DFT results

Compound; Theory; Remark; κ_min (Cahill-Pohl, 300 K) [W m-1 K-1]; High-temperature limit of the Cahill-Pohl minimum thermal conductivity [W m-1 K-1]; Longitudinal speed of sound [km/s]; v_T [km/s]
amorphous Hf0.59Sc0.17Zr0.15Si0.09O1.915; r2SCAN+rVV10; a learned potential made the glass; 0.97; 1.1; 5.20; 2.67
amorphous Sn37Ga35In28 oxide; r2SCAN+rVV10; a learned potential made the glass; 0.95; 1.1; 5.15; 2.58
amorphous Ge0.11Si0.1As0.17Se0.62; r2SCAN+rVV10; "a learned potential made the glass; its conductivities tend to be high"; 0.25; 0.25; 2.13; 1.14
amorphous Ge–Se (30 at.% Ge and 70 at.% Se); r2SCAN+rVV10; "a learned potential made the glass; its conductivities tend to be high"; 0.24; 0.25; 2.11; 1.16
amorphous Hf0.83Al0.17O1.915; r2SCAN+rVV10; a learned potential made the glass; 1.0; 1.1; 5.25; 2.71
amorphous Ge0.48Se0.05S0.47; r2SCAN+rVV10; "a learned potential made the glass; its conductivities tend to be high"; 0.46; 0.47; 3.33; 1.89
amorphous Hf0.54Zr0.33Al0.13O1.935; r2SCAN+rVV10; a learned potential made the glass; 1.0; 1.1; 5.28; 2.77
amorphous Si0.41Se0.59; r2SCAN+rVV10; "a learned potential made the glass; its conductivities tend to be high"; 0.33; 0.33; 2.73; 1.51
amorphous Hf0.54Bi0.28Si0.18O1.86; r2SCAN+rVV10; a learned potential made the glass; 0.76; 0.81; 4.05; 2.16
amorphous Nb0.71Bi0.29O2.21; r2SCAN+rVV10; a learned potential made the glass; 0.69; 0.73; 3.84; 2.12
amorphous Ge0.33As0.12Se0.55; r2SCAN+rVV10; "a learned potential made the glass; its conductivities tend to be high"; 0.30; 0.31; 2.44; 1.35
amorphous SiMgOxNy (Si:Mg = 68:32, O:N = 52:48); r2SCAN+rVV10; a learned potential made the glass; 1.4; 1.9; 8.24; 4.70
amorphous Ti0.56Zr0.44O2; r2SCAN+rVV10; a learned potential made the glass; 1.2; 1.5; 6.64; 3.39
amorphous Ge0.34Sb0.34Se0.32; r2SCAN+rVV10; "a learned potential made the glass; its conductivities tend to be high"; 0.36; 0.37; 2.89; 1.64
amorphous Si70Ge30 oxide; r2SCAN+rVV10; "a learned potential made the glass; the cells have voids"; 0.93; 1.0; 5.11; 3.07
amorphous Ge0.5Si0.07Sb0.13S0.3; r2SCAN+rVV10; "a learned potential made the glass; its conductivities tend to be high"; 0.50; 0.53; 3.69; 2.16
amorphous silicon-carbon (20 at.% Si and 80 at.% C, 2.629 g/cm3); r2SCAN+rVV10; a learned potential made the glass; 1.7; 3.0; 11.2; 6.51
amorphous Si-N-H (34 at.% N and 14 at.% H, balance Si, 2.393 g/cm3); r2SCAN+rVV10; a learned potential made the glass; 1.3; 1.7; 8.15; 4.81
amorphous Si0.81Ca0.19O1.81; r2SCAN+rVV10; "a learned potential made the glass; the cells have voids"; 1.0; 1.2; 5.86; 3.41
amorphous Hf0.44Ba0.27Si0.2Al0.09O1.685; r2SCAN+rVV10; a learned potential made the glass; 0.75; 0.81; 4.29; 2.26
amorphous Si54Al24Y22 oxynitride with 5% N; r2SCAN+rVV10; a learned potential made the glass; 1.1; 1.3; 5.95; 3.33
amorphous In0.48Ga0.32Sn0.2O1.6; r2SCAN+rVV10; a learned potential made the glass; 0.96; 1.1; 5.21; 2.65
amorphous Zn46In26Si15Ga13 oxide; r2SCAN+rVV10; a learned potential made the glass; 0.95; 1.1; 5.14; 2.57
amorphous Zr59Y35Ti6 oxide; r2SCAN+rVV10; a learned potential made the glass; 1.0; 1.2; 5.84; 3.09